Cu3ScTe4 (No. 215) was studied in r2SCAN+rVV10, where its formation enthalpy equals -0.4 eV atom⁻¹.
Cs2CuNbSe4 (No. 70) (based on the r²SCAN-rVV10 crystal structure) was studied in G₀W₀@HSE06, where its theoretical band gap equals 3.0 eV.